First-principles data

Within r²SCAN with independent particles and HSE06's gap, where absorption reaches 1 per μm, K₄NbSe₄F (space group P4̄3m, no. 215) (remark: by direct transitions alone, 0.13 eV above the indirect gap) is found to have a photon energy at which absorption reaches 1 per μm of 3.17 eV.
Within r²SCAN with independent particles and HSE06's gap, where absorption reaches 1 per μm, K₂Sn₂Ge₂O₇ (space group P3̄m1, no. 164) (remark: by direct transitions alone, 0.75 eV above the indirect gap) is found to have a photon energy at which absorption reaches 1 per μm of 4.06 eV.